{"formula": "RbAmGeS4", "sg": "P21, no. 4", "xc": "r2SCAN+rVV10", "average Bader volume per Rb atom [Å3]": 28.4, "average Bader volume per Am atom [Å3]": 20.2, "average Bader volume per Ge atom [Å3]": 12.1, "average Bader volume per S atom [Å3]": 31.3}
{"formula": "BaMgO2", "sg": "P4/nmm, no. 129", "case": "F_O defect, 2c position, (x, y, z) = (0.25, 0.25, 0.66), growth chemical potentials minimizing the defect's E_form", "xc": "r2SCAN with HSE06 band edges", "remark": "further charges may be stable", "ΔH_f (E_F = E_VBM + E_g/2) [eV]": -0.95}
{"formula": "CsCl-type iron monoaluminide", "case": "without spin polarization", "xc": "r2SCAN", "net spin moment [μB/atom]": 0.0}
{"formula": "Ca3RhGa3Ge2", "sg": "P-62m, no. 189", "xc": "r2SCAN", "mean atomic volume [Å³/atom]": 20}
{"formula": "Ga3PTe3", "sg": "Cm, no. 8", "xc": "r2SCAN+SOC", "remark": "The undoped crystal's own electrons and holes change the coefficient by 10 μV/K or more up to 10¹⁹ per cm³ at 300 K, up to 10²⁰ at 600 K and up to 10²⁰ at 900 K, and the second set's often at heavier doping and lower temperature too. Those values, of which some even have their sign reversed, hang on the gap, and on giving electrons and holes the same relaxation time. r2SCAN usually makes a gap too narrow. HSE06 gives these bands a gap of 0.38 eV", "intrinsic conductivity per relaxation time σ/τ at 300 K along the least conductive axis [×10¹⁸ per Ω m s]": 0.30, "intrinsic conductivity per relaxation time σ/τ at 600 K along the least conductive axis [×10¹⁸ per Ω m s]": 1.5, "intrinsic conductivity per relaxation time σ/τ at 900 K along the least conductive axis [×10¹⁸ per Ω m s]": 3.6}
{"formula": "Ca2Cu2Si", "sg": "C2/c, no. 15", "case": "(0 1 0) surface, slab thickness = 11.0 Å", "xc": "LDA", "remark": "doubtful: it includes the strain energy of another functional's geometry", "E_surf [J/m2]": 1.0}
{"formula": "LiVF3", "sg": "R3c", "xc": "r2SCAN+U", "electron effective mass in the ab plane [mₑ]": 0.62, "m_e*[001] [mₑ]": 0.60}
{"formula": "CsCuS3", "sg": "C2/c", "xc": "r2SCAN+rVV10", "formation energy from the elements [eV/atom]": -0.6}
{"formula": "cubic CuBr(110)/tetragonal AlInP2(100) [zincblende (110)], fit 3", "xc": "r2SCAN+rVV10", "remark": "this method missed its lab check", "valence band lineup (CuBr measured from AlInP2) [eV]": 0.19, "conduction band lineup (CuBr measured from AlInP2) [eV]": -0.74}
{"formula": "Ba3Pd4Ge2", "sg": "C2/m, no. 12", "xc": "r2SCAN", "Fermi-level DOS projected onto Ba 5d orbitals (per eV per Ba atom)": 0.51, "Fermi-level DOS projected onto Pd 4d orbitals (per eV per Pd atom)": 0.34, "Fermi-level DOS projected onto Ge 4s orbitals (per eV per Ge atom)": 0.042, "Fermi-level DOS projected onto Ge 4p orbitals (per eV per Ge atom)": 0.93}
{"formula": "Dy2BC", "sg": "Cmcm, no. 63", "xc": "r2SCAN", "modulus of rigidity [GPa]": 57, "modulus of elasticity in tension [GPa]": 148}
{"formula": "ZnFe2Cl8", "sg": "C2/m, no. 12", "xc": "r2SCAN+U+rVV10 shifted to the HSE06 gap", "refractive index in the long-wavelength limit": 1.87, "high-frequency dielectric constant": 3.50, "optical constant n at 589 nm": 1.95, "long-wavelength birefringence": 0.140, "Δn at 589 nm": 0.181, "ν_d": 14}
{"formula": "NbWC2", "sg": "Pmc21, no. 26", "case": "4/4 SL", "xc": "r2SCAN", "density of states within about 0.4 eV of the Fermi energy [states/eV per atom]": 0.481}
{"formula": "barium metatantalate (BaTa2O6)", "sg": "P-31m, no. 162", "xc": "r2SCAN", "formation energy from the elements [eV/atom]": -3.3}
{"formula": "La6Sn2Si", "sg": "Amm2, no. 38", "case": "(0 1 0) surface, La-terminated, with Sn beneath", "xc": "r2SCAN", "shift of the outer La atoms toward the vacuum, relative to the slab midplane [angstrom]": -0.07}
{"formula": "C14 Laves phase KAg2", "xc": "r2SCAN", "elastic tensor component C11 [GPa]": 63.9, "elastic tensor component C12 [GPa]": 27.2, "elastic tensor component C13 [GPa]": 24.7, "elastic tensor component C33 [GPa]": 62.5, "elastic tensor component C44 [GPa]": 15.4}
{"formula": "SrMgInAl2", "sg": "Imm2, no. 44", "xc": "r2SCAN", "g(E_F) [per eV per atom]": 0.25}
{"formula": "SnAsI5", "sg": "P-1, no. 2", "xc": "r2SCAN+rVV10", "energy above the convex hull [meV atom⁻¹]": 10, "atomization energy per atom [eV/atom]": 2.30, "ρ [g cm⁻³]": 5.05, "formation energy per atom including spin-orbit coupling [eV/atom]": -0.316}
{"formula": "HfVW", "sg": "Imma", "case": "(211) surface", "xc": "r2SCAN", "electron work function [eV]": 3.9}
{"formula": "Y5BiP6", "sg": "C2/m, no. 12", "xc": "r2SCAN", "elastic tensor component C46 [GPa]": 19.5}
{"formula": "RbF·H2O", "sg": "Pnma, no. 62", "case": "(1 0 1) surface, F-terminated, with RbH2 beneath", "xc": "r2SCAN", "shift of the outer F atoms toward the vacuum, relative to the slab midplane [angstrom]": -0.21}
{"formula": "Ta2RhPd", "sg": "I4/mmm, no. 139", "xc": "r2SCAN", "average Bader volume per Ta atom [Å3]": 14.2, "average Bader volume per Rh atom [Å3]": 17.6, "average Bader volume per Pd atom [Å3]": 17.1}
{"formula": "CuInI3Br", "sg": "P1, no. 1", "xc": "r2SCAN+rVV10", "barycentre of the filled part of the I 5p band referenced to the valence band edge E_v [eV]": -2.54, "n(Br 4p) per atom summed over filled states": 5.4, "barycentre of the filled part of the Br 4p band referenced to the valence band edge E_v [eV]": -3.15}
{"formula": "orthoferrite samarium ferrite", "sg": "Pnma, no. 62", "xc": "r2SCAN+U", "rms vibrational amplitude of O in the a direction at 298 K [angstrom]": 0.075, "rms displacement of O along the b axis at 298 K [angstrom]": 0.077, "r.m.s. amplitude of thermal vibration of O along the c-axis at T = 298 K [angstrom]": 0.076}